{"compound": "KCaP", "space_group": "P4/nmm, No. 129", "method": "HSE", "theoretical band gap [eV]": 2.41}
{"compound": "AgAu8Ga2", "space_group": "C2/m, No. 12", "method": "r²SCAN", "unscreened plasma energy of free electrons [eV]": 5.76, "least unscreened plasma energy over polarisations [eV]": 5.09, "plasmonic quality −ε1/ε2 at 633 nm": 1.5, "sunlight absorbed by an opaque piece [%]": 23, "daylight through a 10 nm film [%]": 31, "width of hyperbolic range [eV]": 0.00}
{"compound": "scandium arsenide (100) [Fm-3m] on top of cobalt aluminide (110) [Pm-3m]", "method": "r²SCAN+rVV10", "work of separation [J/m²]": 2.18, "shortest distance across [Å]": 2.35, "contact potential [eV]": -0.66}
{"compound": "Rb2KTiBr6", "space_group": "Pmmn, No. 59", "method": "r²SCAN+U+rVV10", "net moment [μB per atom]": 0.10}
{"compound": "Na4Sr2SiP4(001) surface", "space_group": "Cc, No. 9", "method": "r²SCAN", "surface energy [J/m²]": 0.64}
{"compound": "Pt5CuAg2", "space_group": "I4/mmm", "method": "r²SCAN", "mean Bader basin volume (Pt) [Å³]": 16.6, "mean Bader basin volume (Cu) [Å³]": 9.8, "mean Bader basin volume (Ag) [Å³]": 14.7}
{"compound": "LaYGe3", "space_group": "Cmcm, No. 63", "method": "r²SCAN", "field gradient Vzz (La) [×10²¹ V/m²]": -5.72, "field gradient's asymmetry (La)": 0.71, "quadrupole coupling size (La) [MHz]": 28.5, "highest NQR line (La) [MHz]": 5.78, "field gradient Vzz (Y) [×10²¹ V/m²]": 0.84, "field gradient's asymmetry (Y)": 0.57}
{"compound": "ZrAsO4", "space_group": "Cm", "method": "r²SCAN", "shear modulus [GPa]": 41.3, "Young's modulus [GPa]": 104, "Poisson ratio": 0.26, "density [g/cm³]": 4.28, "hydrostatic bulk modulus [GPa]": 63.7, "universal anisotropy index": 1.5}
{"compound": "Na2LiCdBr5", "space_group": "Cmc2_1, No. 36", "method": "r²SCAN+rVV10", "distance to the next valence band [eV]": 0.00}
{"compound": "MgCr2Ir3", "space_group": "P4/mmm, No. 123", "method": "r²SCAN", "colour CIELAB (L*)": 82, "colour CIELAB (a*)": 2, "colour CIELAB (b*)": 3, "colour CIELAB (C*)": 4}
{"compound": "CaMn2O4", "space_group": "Pbcm, No. 57", "method": "r²SCAN+U", "bulk modulus [GPa]": 127}
{"compound": "NaBiCoCl6", "space_group": "P-31c, No. 163", "method": "r²SCAN+U+rVV10", "hole mass (in the ab plane) [m_e]": 8.6, "hole mass (along c) [m_e]": 10}
{"compound": "BaMo2O3(PO4)(P2O7)", "space_group": "Cc", "method": "r²SCAN+U", "energy above hull [meV/atom]": 0.0, "density [g/cm³]": 3.94}
{"compound": "PbPtH2F8", "space_group": "C2/m, No. 12", "method": "r²SCAN+rVV10", "electrons per atom (filled shells, H 1s)": 0.3, "band centre from the valence band top (filled shells, H 1s) [eV]": -7.66, "electrons per atom (filled shells, F 2p)": 5.5, "band centre from the valence band top (filled shells, F 2p) [eV]": -3.97}
{"compound": "Sr3Ca4Sn3N2", "space_group": "Cmmm, No. 65", "method": "r²SCAN", "wavelength (dip in reflectance) [nm]": 620, "reflectance (dip in reflectance) [%]": 36}
{"compound": "KAlBr4", "space_group": "Pnna, No. 52", "system": "calculated at 300 K", "method": "r²SCAN+rVV10", "lattice thermal conductivity [W/(m K)]": 0.36, "isotopically pure lattice thermal conductivity [W/(m K)]": 0.36, "lattice thermal conductivity in 100 nm grains [W/(m K)]": 0.34, "lattice thermal diffusivity [mm²/s]": 0.30, "isochoric heat capacity [MJ/(m³ K)]": 1.20, "heat capacity weighted anharmonic linewidth percent of frequency": 6.4}
{"compound": "K2Au2SnTe4", "space_group": "C222", "method": "GGA-PBEsol", "energy of formation [eV per atom]": -0.37}
{"compound": "wurtzite CdSe", "space_group": "P6_3mc, No. 186", "method": "GGA-PBEsol", "remark": "without LO-TO splitting", "top optical phonon [cm⁻¹]": 186}
{"compound": "ScSe", "space_group": "P6_3/mmc, No. 194", "method": "r²SCAN", "nearest neighbours (Sc–Se) [Å]": 2.75}
{"compound": "Sr2Pd2Ag3", "space_group": "C2/m, No. 12", "method": "r²SCAN", "quadrupole coupling size (Pd) [MHz]": 165, "highest NQR line (Pd) [MHz]": 45.3}
{"compound": "Y4MnGa12", "space_group": "Im-3m", "method": "r²SCAN", "volume [Å³ per atom]": 18.6}
{"compound": "NiPt2Zn3", "space_group": "P4/mmm, No. 123", "method": "r²SCAN", "bulk modulus [GPa]": 188}
{"compound": "SrSnS3", "space_group": "Pnma", "system": "S vacancy, site 4c at 0.35 0.25 0.5", "method": "DD-RSH-CAM", "remark": "further charges may be stable", "transition level above valence band (+2/0) [eV]": 1.44, "transition level below conduction band (+2/0) [eV]": 0.48}
{"compound": "MgHgSe2", "space_group": "R3m, No. 160", "method": "r²SCAN+rVV10 and r²SCAN", "largest longitudinal e [C/m²]": 0.37, "largest longitudinal d [pC/N]": 9.0, "largest shear d [pC/N]": 17.2, "size of hydrostatic d [pC/N]": 0.6, "largest longitudinal g [mV m/N]": 88.0, "largest thickness coupling k2 [%]": 1.9}